{"formula": "amorphous Ge25Sb20In16Se39", "xc": "r2SCAN+rVV10", "remark": "a learned potential made the glass", "density [g cm⁻³]": 5.463, "Young's modulus E [GPa]": 33.4, "⟨CN⟩": 3.26, "avg. bond length [Å]": 2.657, "formation energy per atom [eV atom⁻¹]": -0.183}
{"formula": "tetragonal MgRh2IrB", "sg": "P4/mmm", "xc": "DFT-r2SCAN", "real relative permittivity (n² − k²) at 633 nm": 6.5, "ε″(633 nm)": 29}
{"formula": "trigonal CoGeTeO6", "sg": "P-31c", "xc": "r2SCAN+U", "root-mean-square displacement of oxygen along the c axis at 298 K [Å]": 0.074, "rms thermal displacement of O atoms normal to the c axis at 298 K [Å]": 0.069}
{"formula": "trigonal MnRhAs2", "sg": "P-3m1", "xc": "r2SCAN + SOC", "MAE density [MJ/m³]": -0.95, "MCA energy [meV per magnetic atom]": -0.40, "magnetic polarization J (spin only) [T]": 0.72}
{"formula": "trigonal Y2Au7Al12", "sg": "P-3", "xc": "DFT-r2SCAN", "atomic volume [Å³ per atom]": 18.2}
{"formula": "cubic Zr6MoSn", "sg": "Pm-3", "xc": "DFT-PBEsol", "atomic volume [Å³ per atom]": 20.8}
{"formula": "orthorhombic Mg2InSn2", "sg": "Cmmm", "xc": "DFT-r2SCAN", "modulus of the indium nuclear quadrupole coupling e²Qq/h [MHz]": 107, "highest-frequency In NQR line [MHz]": 17.4, "EFG V_zz (Sn) [×10²¹ V/m²]": -7.37, "η of the EFG at Sn": 0.70}
{"formula": "C15 Laves phase BaPd2", "sg": "Fd-3m", "case": "(110) slab, terminated by BaPd over Pd", "xc": "DFT-r2SCAN", "vacuum work function [eV]": 2.16}
{"formula": "MgMn2Pt9", "sg": "P4/mmm", "xc": "DFT-PBEsol", "atomic volume [Å³ per atom]": 14.6}
{"formula": "tetragonal ordered ZnTe0.5Se0.5", "sg": "P-4m2", "case": "N at the Te position (NTe)", "xc": "r2SCAN+rVV10 with HSE06 band edges", "(0/−1) thermodynamic transition level above the valence band edge [eV]": 0.07, "(0/−1) thermodynamic transition level below the conduction band edge [eV]": 1.91}
{"formula": "TlI", "sg": "Fm-3m", "xc": "DD-r2SCANH", "calculated lowest direct bandgap [eV]": 3.329, "measured": "TlI (Cmcm): band gap = 2.8 eV"}
{"formula": "BeCdGe2As4", "sg": "I-4", "xc": "DFT-r2SCAN", "E_hull [meV per atom]": 39, "atomisation energy per atom [eV atom⁻¹]": 3.17, "density [g cm⁻³]": 5.24}